Computed values

Formula  Space group  Functional  Result
LuPd4  I4/m  r²SCAN  volume of the conventional unit cell (Z = 2) 164.3 Å³; volume per atom 16.43 Å³
W3Se3S2Te  Cm  r2SCAN+D3(BJ)  unit cell volume 368.8 Å³; number of formula units Z 2; volume per atom 20.49 Å³
Pt2NiSi6  Immm  SevenNet-l3i5 (machine-learned potential)  unit-cell volume (Z = 2) 274.7 Å³
Cu10Hg3Zn2Sn5S20  C2  HSE06  unit cell volume 1682 Å³; number of formula units Z 2
AuAlF6  R-3  SevenNet-0 (machine-learned potential)  cell volume (hexagonal axes, Z = 3) 310.4 Å³; volume per atom 12.93 Å³
vacancy-ordered double perovskite Cs2TeI6  -  r2SCAN+D4  unit cell volume 1641 Å³; number of atoms in the cell 36
Ti5TaSb2  P-4m2  mBEEF  unit cell volume 139.1 Å³; number of atoms in the cell 8; volume per atom 17.39 Å³
L10 martensite Ni2FeGa  -  r²SCAN  unit cell volume 93.28 Å³; number of formula units Z 2; volume per atom 11.66 Å³
ZrPt4Sn  F-43m  HSE06  conventional cell volume 417.9 Å³; number of formula units Z 4; volume per atom 17.41 Å³
ZrTi3Co2Si2  Pm  r²SCAN  unit cell volume 120.2 Å³; number of formula units Z 1
K3Ta2NbO9  P4/mmm  r2SCAN+D3(BJ)-ATM  cell volume (Z = 1) 189.9 Å³
InCuSn2  Pmma  PBE  unit cell volume (8 atoms) 202.1 Å³